Simulation summary

Q: What does r2SCAN+U give for orthorhombic Nd$_3$Ti$_4$O$_{12}$ (space group Pnma)?
A: The hole mass (along c) is 8.8 m_e and the hole mass (along a) is 23 m_e.